Simulation summary

PtK2Te2 (Immm, no. 71), (011) slab, outermost layer K, subsurface Te, from the bulk band edges / HSE / surface ionization energy 3.9 eV
CaCd2Zn2Te5 (R3m), -0.75% uniaxial strain along [0001] / PET-MAD-S 1.6 (machine-learned potential) (remark: without LO-TO splitting) / highest zone-center phonon frequency 232 cm-1